Calculations on conduction electrons in Bi14O16(SeO4)5 in No. 5 with HSE06 yield a highest power factor over relaxation time (300 K) of 3.9 ×10¹⁰ W/(m K² s), a highest power factor over relaxation time (600 K) of 8.5 ×10¹⁰ W/(m K² s) and a highest power factor over relaxation time (900 K) of 12 ×10¹⁰ W/(m K² s).
With LDA, we obtain for a neutral Pd-on-Cu antisite (site 3 of 7) in Pd3Cu13 in Amm2 (32-atom cell, Pd-rich) (remark: doubtful: it includes the strain energy of another functional's geometry) a formation energy of -0.32 eV.
Calculations on ML MoTe2 on a graphite electrode with r2SCAN+rVV10 yield a unrelaxed work of separation of 0.319 J/m², a spacing of 3.68 Å, a work function of the contact of 4.30 eV and a change of vacuum level on adding the sheet of 0.284 eV.
With r²SCAN, we obtain for Zr4FePt in No. 97 a magnetic moment of 0.37 μB/atom.
Calculations on Ti3Ga2O in No. 213 with r²SCAN yield an electrons per atom (filled shells, O 2p) of 4.9 and a band centre from the Fermi level (filled shells, O 2p) of -7.09 eV.
With HSE06, we obtain for NbFeP in No. 62 a calculated band gap of 0.00 eV.
With r²SCAN, we obtain for the Ca4Zn3In(100) surface in No. 139 (13.0 Å thick) a mean distance to the nearest neighbour of 3.115 Å, a distance between the film's outermost nuclei of 10.64 Å and a shortest distance between two atoms of 3.005 Å.
Calculations on CaLaFeO4 in No. 20 with r²SCAN yield a Neel temperature of 375 K, a mean field temperature of 803 K, a Curie Weiss temperature of -746 K, a magnon bandwidth of 92 meV, a fastest magnon speed of 38 km/s and a slowest magnon speed of 3.2 km/s. In experiments on CaLaFeO4 (K2NiF4 type), the Néel temperature is 370 K.
Calculations on BaIr2Al9 in P6/mmm with r²SCAN yield an absorption of a small sphere in water (400 to 700 nm) of 9.7 μm²/μm³ and an absorption of a small sphere in water (700 to 1350 nm) of 3.1 μm²/μm³.
Calculations on a-GeAsSe (atomic ratio Ge:As:Se = 38:31:31) with r2SCAN+rVV10 (remark: a learned potential made the glass) yield a density of 4.78 g/cm³.
Calculations on LiMoO2(AsO4) in No. 4 with r²SCAN yield a nearest neighbours (As–O) of 1.67 Å, a nearest neighbours (Mo–O) of 1.68 Å and a nearest neighbours (Li–O) of 1.95 Å.
Calculations on the cubic BaSe (100)/orthorhombic PtF4 (010) heterojunction, fit 3 with r2SCAN+rVV10 with HSE06 band edges yield a valence offset (film less substrate) of 1.88 eV and a conduction offset (film less substrate) of 1.25 eV.